Computed values

PET-OMat-S (machine-learned potential) predicts that Mg₂Au₃Ag₃ (Immm) has a formation energy from the elements of -0.29 eV atom⁻¹.
r2SCAN gives Eu₆TeO₁₂ (R-3) an electron density-of-states effective mass of 6.8 m_0, an effective density of states in the conduction band at 300 K of 4.4e+20 cm^-3, a splitting between the lowest CB and the next like-spin CB of 0.01 eV, an energy distance to the bottom of the conduction band of opposite spin of 2.51 eV, a mh of 6.4 m_0 and a mh* (DOS) of 6.0 m_0.
HSE06 gives a native silicon interstitial (Siᵢ) in olivine-type Mg₂SiS₄ a transition level ε(-/2-) measured from the VBM of 3.37 eV and a transition level ε(-/2-) measured down from the CBM of 0.65 eV.
r2SCAN+rVV10 gives Ag₃Sn₂GeTe₆ (C2/m) a single-crystal elastic constant C11 of 112 GPa, a single-crystal elastic constant C12 of 32.3 GPa, a single-crystal elastic constant C13 of 38.1 GPa, a single-crystal elastic constant C22 of 99.7 GPa, a single-crystal elastic constant C23 of 52.6 GPa and a single-crystal elastic constant C33 of 91.7 GPa.
r2SCAN gives SrTmSi4N7 (P63mc) an energy separation between the two highest valence bands of 0.33 eV.
r2SCAN predicts that CaPd₂Ag₁₀ (Fmmm) has a calculated Eg of 0.00 eV.
HSE06 with spin–orbit coupling predicts that electron transport in MgZnS₂ (P-4m2) has a S (900 K, doping 1e+18 cm⁻³) of -452 μV K⁻¹, a S (900 K, doping 1e+19 cm⁻³) of -259 μV K⁻¹ and a S (900 K, doping 1e+20 cm⁻³) of -100 μV K⁻¹.
r2SCAN gives Y3O4Br (Cmcm) (at 300 K) an a-axis phonon thermal conductivity κph of 7.8 W m⁻¹ K⁻¹, a lattice thermal conductivity along [010] of 4.4 W m⁻¹ K⁻¹ and a lattice thermal conductivity along the c axis of 6.5 W m⁻¹ K⁻¹.
r2SCAN gives Cd2HgZnSTe3 (Amm2) a minimum optical phonon frequency ω_min at the Γ point (imaginary modes negative) of 12.32 cm⁻¹.
HSE06 predicts that PbIn2SnO6 (R-3) (at 3 GPa) has an atomic volume of 15.3 Å^3/atom.
r2SCAN+U gives Na₃Y₂CrO₆ (C2/m) a nearest-neighbour Cr–O distance of 2.07 Å, a nearest-neighbour Y–O distance of 2.26 Å and a nearest-neighbour Na–O distance of 2.36 Å.
HSE06 gives LiCaCd₂F₈ (Pmmm) a calculated Eg (one spin channel) of 6.73 eV.
r2SCAN predicts that CaAu₇Zn₅ (Imm2) has a density of states at the Fermi energy of 0.29 per eV per atom.
r2SCAN with HSE06's shift predicts that melt-quenched amorphous Sn-Ga-Ge-O (cation ratio Sn:Ga:Ge = 57:23:20) (remark: a learned potential made the glass) has a calculated Tauc gap energy ET of 2.618 eV and a refractive index n at λ = 633 nm of 1.987.
r2SCAN and PBEsol+U gives Zn₂AlCr₃Se₈ (R-3m) a wavenumber of the most intense infrared band of 267 cm⁻¹, an infrared intensity IIR of the strongest IR-active phonon of 1234 km/mol, a total infrared intensity of 3180 km/mol and a frequency of the highest polar LO mode of 345 cm⁻¹.
r2SCAN predicts that CaMgIn₆ (P4/mmm) has a single-crystal elastic constant C11 of 57.9 GPa, a single-crystal elastic constant C12 of 34.0 GPa, a single-crystal elastic constant C13 of 34.3 GPa, a single-crystal elastic constant C33 of 66.6 GPa, a single-crystal elastic constant C44 of 14.1 GPa and a single-crystal elastic constant C66 of 5.4 GPa.
HSE06 predicts that PbF₄ (I4/mmm) has a calculated direct band gap of 4.27 eV, a calculated electronic band gap Eg with SOC included of 3.84 eV and a calculated smallest direct gap including spin–orbit coupling (SOC) of 4.29 eV.
r2SCAN predicts that Y₆ZrN₇ (R-3) has an electron-phonon resistivity at 300 K of 22.3 μΩ-cm.
r2SCAN gives NiPt (Cm) a single-crystal elastic constant C44 of 108 GPa, a single-crystal elastic constant C55 of 73.6 GPa, a single-crystal elastic constant C66 of 78.6 GPa, a single-crystal elastic constant C15 of -15.0 GPa, a single-crystal elastic constant C25 of -7.4 GPa and a single-crystal elastic constant C35 of 46.8 GPa.
r2SCAN gives ScMg₂Au (Cmcm) a modulus of rigidity of 18.7 GPa, a Young modulus of 51.4 GPa, a Poisson's ratio ν of 0.38, a theoretical density of 5.77 g/cm³, a bulk modulus of 68.1 GPa and an elastic anisotropy index Aᵁ of 23.
r2SCAN predicts that BaNiRhSb2 (I-4m2) has a nearest-neighbour Ni–Sb distance of 2.57 Å, a nearest-neighbour Rh–Sb distance of 2.57 Å and a nearest-neighbour Ba–Sb distance of 3.64 Å.
r2SCAN+rVV10 with HSE06 band edges gives Fm-3m LaN(100) on Fm-3m BaO(100) an Ev(LaN) - Ev(BaO) of 1.65 eV and an Ec(LaN) - Ec(BaO) of -0.94 eV.
r2SCAN with HSE06's shift gives melt-quenched amorphous B₂₀.₄Si₁₅.₉Al₄.₅O₃₉N₂₀.₁ (remark: a learned potential made the glass) a calculated Tauc gap energy ET of 5.54 eV and a refractive index n at λ = 633 nm of 1.643.
r2SCAN predicts that melt-quenched amorphous gallium-germanium-tellurium-selenium (9 at.% Ga, 31 at.% Ge, 27 at.% Te and 33 at.% Se) (remark: a learned potential made the glass) has a static dielectric constant ε0 of 19.077.
r2SCAN+rVV10 and r2SCAN gives Ba3AlAs3 (Cmce) a Froehlich coupling parameter of the electron polaron of 1.51, a polaron binding energy for electrons of 31 meV, a polaronic electron mass of 0.90 m_0 and an average energy of the polar longitudinal-optic modes of 20 meV.
r2SCAN predicts that Sc₄GeTe₂Se (P2/m) has a ρλ product along the least favorable axis of 37.0 ×10⁻¹⁶ Ω m².
r2SCAN gives Sr2Al3Si (Pmm2) a single-crystal elastic constant C11 of 125 GPa, a single-crystal elastic constant C12 of 14.8 GPa, a single-crystal elastic constant C13 of 35.2 GPa, a single-crystal elastic constant C22 of 76.5 GPa, a single-crystal elastic constant C23 of 12.8 GPa and a single-crystal elastic constant C33 of 135 GPa.
r2SCAN+SOC predicts that As substituting for Si in Sc2SiS (Cmcm) (1 in 8) has a mean density of states in a window of roughly ±0.4 eV centred on EF of 0.473 states/eV per atom.
r2SCAN gives YMgCu₂Ge₂ (P-3m1) a real relative permittivity (n² − k²) at 633 nm of 3.9 and an ε″(633 nm) of 15.
SevenNet-0 (machine-learned potential) predicts that Cd₂B (P-3m1) (remark: doubtful: it relaxed to a cell whose proportions differ from the given one's by over 8%) has a minimum optical phonon frequency ω_min at the Γ point (imaginary modes negative) of -155.6 cm⁻¹.
PBEsol+DMFT predicts that ZrMoSe₂Te₂ (P2/m) has a maximum dynamically screened moment of a d shell in the paramagnetic state of 0.709 Bohr magnetons, a largest instantaneous d-shell moment m_inst of 1.968 Bohr magnetons and a quasiparticle mass enhancement factor m*/mb of 1.487.
r2SCAN+rVV10 with HSE06 band edges predicts that a film of trigonal Si₃N₄(10-10) on M'-type GdTaO₄(001) (remark: 4f levels left out) has an Ev(Si₃N₄) - Ev(GdTaO₄) of 1.72 eV and an Ec(Si₃N₄) - Ec(GdTaO₄) of 2.27 eV.